DFT results

compound, symmetry, functional, result
In₅PdS₈, F-43m, r2SCAN + spin-orbit coupling, μ_orb of Pd (spins ∥ a) 0.132 Bohr magnetons
Ir₇Mn, Fm-3m, r2SCAN + spin-orbit coupling, m_orb(Mn) for M ∥ c 0.067 Bohr magnetons
SnInFe₃S₂, R-3m, r2SCAN + spin-orbit coupling, m_orb(In) for M ∥ c -0.002 Bohr magnetons; μ_orb of Fe (spins ∥ a) 0.055 Bohr magnetons; μ_orb of Sn (spins ∥ a) -0.004 Bohr magnetons
AlGaCoFe, Pmmm, r2SCAN + spin-orbit coupling, μ_orb of Fe (spins ∥ a) 0.067 Bohr magnetons; μ_orb of Al (spins ∥ a) 0.002 Bohr magnetons; m_orb(Co) for M ∥ c 0.041 Bohr magnetons; m_orb(Al) for M ∥ c 0.002 Bohr magnetons
In₄FeMg, Pmma, r2SCAN + spin-orbit coupling, m_orb(Fe) for M ∥ c 0.066 Bohr magnetons
BaY₂CuO₅ (Y-211), Pnma, r2SCAN + spin-orbit coupling, Cu orbital magnetic moment (spin quantization axis along b) 0.024 Bohr magnetons; μ_orb of Cu (spins ∥ a) 0.034 Bohr magnetons
AlMnSiO₅, Pnnm, r2SCAN + spin-orbit coupling, μ_orb of Mn (spins ∥ a) -0.017 Bohr magnetons
Fe4AgAl5, P4/mmm, r2SCAN + spin-orbit coupling, m_orb(Ag) for M ∥ c 0.003 Bohr magnetons; μ_orb of Ag (spins ∥ a) 0.005 Bohr magnetons
MnScSb₂, P4/nmm, r2SCAN + spin-orbit coupling, μ_orb of Sc (spins ∥ a) -0.002 Bohr magnetons
SnCo₂Y₂, C2/c, r2SCAN + spin-orbit coupling, Y orbital magnetic moment (spin quantization axis along b) -0.001 Bohr magnetons; Co orbital magnetic moment (spin quantization axis along b) 0.073 Bohr magnetons
NiFe₂, Cmcm, r2SCAN + spin-orbit coupling, μ_orb of Ni (spins ∥ a) 0.054 Bohr magnetons; Ni orbital magnetic moment (spin quantization axis along b) 0.054 Bohr magnetons
CoScSb, P-62m, r2SCAN + spin-orbit coupling, m_orb(Co) for M ∥ c 0.056 Bohr magnetons; μ_orb of Co (spins ∥ a) 0.059 Bohr magnetons
AuAgNi, P4/nmm, r2SCAN + spin-orbit coupling, μ_orb of Ni (spins ∥ a) 0.050 Bohr magnetons
Fe₃VSc₂, P6₃/mmc, r2SCAN + spin-orbit coupling, m_orb(Sc) for M ∥ c -0.003 Bohr magnetons; m_orb(V) for M ∥ c -0.016 Bohr magnetons; μ_orb of V (spins ∥ a) -0.025 Bohr magnetons
NiVSi, Pnma, r2SCAN + spin-orbit coupling, Ni orbital magnetic moment (spin quantization axis along b) 0.004 Bohr magnetons; μ_orb of V (spins ∥ a) -0.008 Bohr magnetons; μ_orb of Ni (spins ∥ a) 0.001 Bohr magnetons
AgCoTi₂, P4/mmm, r2SCAN + spin-orbit coupling, m_orb(Co) for M ∥ c 0.038 Bohr magnetons; m_orb(Ag) for M ∥ c 0.001 Bohr magnetons; μ_orb of Co (spins ∥ a) 0.035 Bohr magnetons